First-principles data

crystal & symmetry & method & result \\
\hline
In₄N₃P & No. 156 & r2SCAN+D3(BJ) & unit cell volume 140.8 Å³; number of formula units Z 1 \\
ScZr₄Mg & No. 65 & HSE06 hybrid DFT & unit cell volume 284.7 Å³; number of formula units Z 2 \\
Pd₃Se & No. 63 & DFT (PBEsol) & volume of the unit cell 254.0 Å³; number of formula units Z 4 \\
Y₈Bi₃Sb₃ & No. 5 & r2SCAN+rVV10 & cell volume (Z = 2) 798.0 Å³ \\
SnPtO₄ & No. 109 & DFT-LDA & unit-cell volume (24 atoms) 264.8 Å³ \\
Ge₄PbC₃ & No. 156 & GFN1-xTB (tight binding) & volume of the unit cell 134.9 Å³; number of atoms in the cell 8 \\
WHfCN & No. 123 & optB88-vdW & volume of the conventional unit cell 44.47 Å³; number of atoms in the cell 4 \\
Ge₈SiC & No. 44 & r2SCAN+rVV10 & unit cell volume (Z = 2) 401.9 Å³ \\